r2SCAN+rVV10 run on CaLaSe2 (I4_1/amd) finished: spectral position of the reflectivity minimum = 480 nm, R_min at the reflectivity dip = 9 %
BEEF-vdW run on Ti2HgCl4 (C2/m) (remark: doubtful: it relaxed to a cell whose proportions differ from the given one's by over 8%) finished: formation energy from the elements = -1.35 eV/atom